monoclinic AlLa$_{2}$O$_{6}$Sc (space group C2/m, monoclinic); r2SCAN; unit cell volume 241.6 Å³; number of atoms in the cell 20
ZrTa2C3 (space group C2/m); PET-OMAD-S (machine-learned potential); unit cell volume 137.3 Å³; number of atoms in the cell 12
monoclinic CHf$_{5}$N$_{2}$P$_{2}$ (space group Cm, monoclinic); PET-OMat-S (machine-learned potential); unit cell volume (Z = 2) 289.0 Å³
monoclinic AgAu$_{2}$CuIn$_{2}$ (space group C2, monoclinic); MACE-MPA-0 (machine-learned potential); unit cell volume 230.6 Å³; number of formula units Z 2
tetragonal CdRb$_{2}$Sb$_{6}$Sn$_{2}$Zn$_{2}$ (space group I$\bar{4}$2m, tetragonal); r2SCAN; unit cell volume 1625 Å³; number of atoms in the cell 52; volume per atom 31.25 Å³
Sr2RuAgZn6 (space group C2/m); HSE06; unit cell volume (Z = 2) 456.9 Å³
NdNi2Si2 (space group I4/mmm); r2SCAN; unit cell volume (10 atoms) 156.1 Å³
LaYRuPd (space group F-43m); r2SCAN; unit cell volume (Z = 4) 350.9 Å³
TbSH (space group P4/nmm); PBEsol+U; unit cell volume (6 atoms) 90.01 Å³; volume per atom 15.00 Å³
monoclinic P$_{5}$Pd$_{3}$Ru (space group P2$_{1}$/c, monoclinic); r²SCAN+rVV10; unit cell volume (Z = 8) 1120 Å³; volume per atom 15.56 Å³
hexagonal CaSe (space group P6$_{3}$/mmc, hexagonal); r2SCAN; unit cell volume 106.1 Å³; number of atoms in the cell 4
tetragonal NbO$_{8}$Zr$_{3}$ (space group P$\bar{4}$m2, tetragonal); PET-OMAD-S (machine-learned potential); unit cell volume (12 atoms) 130.6 Å³
orthorhombic O$_{5}$PdSr$_{2}$Ti (space group Cmcm, orthorhombic); r2SCAN; unit cell volume 473.0 Å³; number of formula units Z 4
monoclinic MgO$_{5}$TiZr (space group C2/m, monoclinic); rMS-RPBEl; unit cell volume 408.1 Å³; number of atoms in the cell 32; volume per atom 12.75 Å³
CsSnH2Br (space group Cm); PET-MAD-S 1.6 (machine-learned potential); unit cell volume (Z = 2) 300.6 Å³
monoclinic Al$_{3}$MoTi$_{2}$ (space group P2/m, monoclinic); r2SCAN; unit cell volume 93.57 Å³; number of atoms in the cell 6
trigonal CdMg$_{2}$O$_{6}$Zn$_{3}$ (space group P31m, trigonal); AM05; unit cell volume (Z = 1) 150.8 Å³
hexagonal MgO$_{3}$Zn$_{2}$ (space group P6$_{3}$mc, hexagonal); MACE-MPA-0 (machine-learned potential); unit cell volume 147.9 Å³; number of atoms in the cell 12; volume per atom 12.33 Å³
hexagonal CN$_{4}$Nb$_{4}$Ta (space group P$\bar{6}$m2, hexagonal); r2SCAN; unit cell volume 109.6 Å³; number of atoms in the cell 10
Ge4S2SeTe (space group Pm); rev-vdW-DF2; unit cell volume 378.9 Å³; number of formula units Z 2
NbRuMo4 (space group Cmm2); r²SCAN+D3(BJ)-ATM+SOC; unit cell volume 186.8 Å³; number of formula units Z 2; volume per atom 15.57 Å³
orthorhombic Pd$_{3}$Se$_{8}$Ta$_{2}$ (space group Pbam, orthorhombic); r2SCAN; unit cell volume (26 atoms) 612.0 Å³; volume per atom 23.54 Å³
monoclinic Al$_{2}$MgN$_{4}$Si (space group Pc, monoclinic); r²SCAN+rVV10; unit cell volume 167.4 Å³; number of formula units Z 2
G-phase Ni$_{16}$Si$_{7}$Ta$_{6}$; r2SCAN; unit cell volume 1383 Å³; number of atoms in the cell 116
rhombohedral IrTiV$_{3}$Zr (space group R3m, rhombohedral); PET-OMat-S (machine-learned potential); unit cell volume (hexagonal axes, Z = 3) 285.2 Å³
orthorhombic Mn$_{2}$Pt$_{3}$Sb$_{3}$Ta (space group Imm2, orthorhombic); r2SCAN; unit cell volume (Z = 2) 367.9 Å³
scheelite-type YVO4 (space group I41/a); PBEsol; unit cell volume 279.1 Å³; number of atoms in the cell 24
monoclinic CuNiS$_{4}$ (space group P2$_{1}$/c, monoclinic); r2SCAN; unit cell volume (Z = 2) 187.6 Å³
orthorhombic AuInPd$_{2}$ (space group Pmma, orthorhombic); r2SCAN; unit cell volume (Z = 2) 133.8 Å³
rhombohedral Hg$_{3}$Se$_{3}$Te$_{4}$Zn$_{4}$ (space group R3m, rhombohedral); PET-OMAD-S (machine-learned potential); unit cell volume (hexagonal axes, Z = 3) 1185 Å³
trigonal FeIrSe$_{6}$Sr (space group P312, trigonal); PBEsol; unit cell volume (Z = 1) 200.8 Å³
hexagonal BeKP (space group P6$_{3}$/mmc, hexagonal); PBE; unit cell volume 126.0 Å³; number of atoms in the cell 6